[DFT-r2SCAN] Sc2Ni3Pt3 (Pmmm, No. 47): stiffness coefficient c44 = 120 GPa, stiffness coefficient c55 = 110 GPa, stiffness coefficient c66 = 106 GPa
[DFT-r2SCAN] Na2Mo2O7 (Cmce, No. 64): stiffness coefficient c11 = 170 GPa, stiffness coefficient c12 = 37.4 GPa, stiffness coefficient c13 = 28.0 GPa, stiffness coefficient c22 = 76.5 GPa, stiffness coefficient c23 = 24.1 GPa, stiffness coefficient c33 = 68.4 GPa
[DFT-r2SCAN] Zr2AlSi (P21/m): stiffness coefficient c11 = 268 GPa, stiffness coefficient c12 = 62.4 GPa, stiffness coefficient c13 = 74.6 GPa, stiffness coefficient c22 = 234 GPa, stiffness coefficient c23 = 98.3 GPa, stiffness coefficient c33 = 190 GPa
[DFT-r2SCAN] La8Ag2Sn (C2/m, No. 12): stiffness coefficient c46 = -1.8 GPa
[DFT-r2SCAN] Sr2In2Ge3 (C2/m, No. 12): stiffness coefficient c46 = -3.6 GPa
[r2SCAN+rVV10] La4P3F (Cmmm): stiffness coefficient c11 = 115 GPa, stiffness coefficient c12 = 25.6 GPa, stiffness coefficient c13 = 59.3 GPa, stiffness coefficient c22 = 164 GPa, stiffness coefficient c23 = 31.1 GPa, stiffness coefficient c33 = 127 GPa
[DFT-r2SCAN] CaMgSi2O6 (C2/c, No. 15): stiffness coefficient c11 = 97.0 GPa, stiffness coefficient c12 = 75.2 GPa, stiffness coefficient c13 = 51.4 GPa, stiffness coefficient c22 = 126 GPa, stiffness coefficient c23 = 76.7 GPa, stiffness coefficient c33 = 290 GPa
[r2SCAN+rVV10] Nb2SeS3 (P3m1, No. 156): stiffness coefficient c11 = 178 GPa, stiffness coefficient c12 = 64.2 GPa, stiffness coefficient c13 = 10.4 GPa, stiffness coefficient c33 = 45.9 GPa, stiffness coefficient c44 = 13.2 GPa, stiffness coefficient c14 = -0.3 GPa
[r2SCAN+U] CaCrP2O7 (P-1, No. 2): stiffness coefficient c45 = -2.8 GPa, stiffness coefficient c46 = 6.4 GPa, stiffness coefficient c56 = 2.8 GPa
[DFT-r2SCAN] ErAgW2O8 (C2/m, No. 12): stiffness coefficient c11 = 175 GPa, stiffness coefficient c12 = 80.7 GPa, stiffness coefficient c13 = 90.3 GPa, stiffness coefficient c22 = 187 GPa, stiffness coefficient c23 = 99.0 GPa, stiffness coefficient c33 = 204 GPa
[DFT-r2SCAN] Na2AgAs (Cmcm, No. 63): stiffness coefficient c11 = 64.2 GPa, stiffness coefficient c12 = 8.8 GPa, stiffness coefficient c13 = 6.3 GPa, stiffness coefficient c22 = 66.9 GPa, stiffness coefficient c23 = 31.6 GPa, stiffness coefficient c33 = 68.9 GPa
[DFT-r2SCAN] K2Te2O5 (P2_1/c, No. 14): stiffness coefficient c44 = 22.2 GPa, stiffness coefficient c55 = 14.3 GPa, stiffness coefficient c66 = 12.8 GPa, stiffness coefficient c15 = 1.4 GPa, stiffness coefficient c25 = 0.6 GPa, stiffness coefficient c35 = 1.9 GPa